Pt3Ni2Pr (P6/mmm)
functional: r2SCAN meta-GGA
mean linear thermal expansion at 300 K in the full quasi-harmonic approximation by r2SCAN: 9.4 10⁻⁶/K
share of the positive part of the expansion at 300 K that modes with a negative Grüneisen parameter cancel, by r2SCAN: 1 %

Rh3La2Si5 (Ibam)
functional: r2SCAN meta-GGA
mean linear thermal expansion at 300 K in the full quasi-harmonic approximation by r2SCAN: 9.2 10⁻⁶/K
share of the other modes' expansion at 300 K that stiffening modes cancel, by r2SCAN: 1 %

AlB2-type zirconium diboride (P6/mmm)
functional: r2SCAN, fully quasi-harmonic
mean linear thermal expansion at 300 K in the full quasi-harmonic approximation by r2SCAN: 5.1 10⁻⁶/K
experiment: linear thermal expansion coefficient 6.88 10⁻⁶/K (hexagonal, ceramic, approximate)

Ca2LaSbO6 (Pc)
functional: r2SCAN meta-GGA
mean linear thermal expansion at 300 K in the full quasi-harmonic approximation by r2SCAN: 8.8 10⁻⁶/K
share of the positive part of the expansion at 300 K that modes with a negative Grüneisen parameter cancel, by r2SCAN: 0.0 %

TcCdB4 (Pbam)
functional: r2SCAN meta-GGA
mean linear thermal expansion at 300 K in the full quasi-harmonic approximation by r2SCAN: 7.3 10⁻⁶/K
share of the positive part of the expansion at 300 K that modes with a negative Grüneisen parameter cancel, by r2SCAN: 0.0 %

NbKS2 (P63/mmc)
functional: r2SCAN, fully quasi-harmonic
mean linear thermal expansion at 300 K in the full quasi-harmonic approximation by r2SCAN: 10.5 10⁻⁶/K

ZrHfMg (P4/nmm)
functional: r2SCAN meta-GGA
mean linear thermal expansion at 300 K in the full quasi-harmonic approximation by r2SCAN: 11.2 10⁻⁶/K
share of the positive part of the expansion at 300 K that modes with a negative Grüneisen parameter cancel, by r2SCAN: 0.0 %

Ni2PrAs2 (P4/nmm)
functional: r2SCAN meta-GGA
mean linear thermal expansion at 300 K in the full quasi-harmonic approximation by r2SCAN: 14.9 10⁻⁶/K
share of the positive part of the expansion at 300 K that modes with a negative Grüneisen parameter cancel, by r2SCAN: 0.0 %